Computed values

## perovskite ScYO3, Sc_i
r2SCAN with HSE06 band edges results
remark: further charges may be stable
zero-phonon line for hole capture in charge state +2: 4.24 eV
E_rel (h⁺ capture at q = +2): 1.10 eV
average phonon energy for hole capture in charge state +2: 55 meV
free-to-bound emission peak (radiative hole capture, initial q = +2): 3.14 eV
emission FWHM at 300 K for hole capture in charge state +2: 0.65 eV

## InGaN2(100) [wurtzite (11-20)] with a Rh(110) overlayer
r2SCAN+rVV10 results
remark: this method failed a lab check: work of separation
ideal work of separation: 2.80 J/m2

## ordered BaAu2Ge0.5Si1.5 (P-4m2)
r²SCAN results
unscreened intraband plasma energy: 4.86 eV
lowest bare plasma energy over all polarisations: 3.40 eV
lowest plasmon energy ħω_pl: 12.16 eV
−ε′/ε″ (633 nm): 0.34
solar-weighted absorptance of an optically thick sample: 39 %
VLT (10 nm film): 34 %

## CoTb6Te2 (Pmc21)
r2SCAN+rVV10 results
average Bader volume of Tb: 22.6 Å^3
average Bader volume of Co: 27.2 Å^3
average Bader volume of Te: 36.6 Å^3

## ordered Hf0.6Ti0.4S2 (C2/m)
rVV10 results
remark: without LO-TO splitting
highest optical phonon frequency at Γ: 346 1/cm

## VHf3C2Si2 (P3m1)
GGA-PBEsol results
bulk modulus B_0: 180 GPa

## ZnMgSr (P4/nmm)
r²SCAN results
average Bader charge of Sr: 1.25 e
average Bader charge of Mg: 1.10 e
average Bader charge of Zn: -2.35 e

## GaPt2Sc (I4/mmm)
r²SCAN results
width of the hyperbolic region: 0.00 eV
interband ε_2 averaged over 800–2500 nm: 50